Computed values

Compound	Symmetry	Functional	Result	experiment
alpha-tungsten carbide(11-20)	-	r²SCAN	work function Φ 4.68 eV	WC (P-6m2): work function 3.6 eV (Richardson constant 2.7 A/cm2K2)
YCu3O3	P4/nmm	r²SCAN	mass density 6.30 g/cc; energy relative to the most stable decomposition products 209 meV/atom; cohesion energy 4.98 eV per atom; electronic density of states at the Fermi level N(EF) 0.28 per eV per atom	-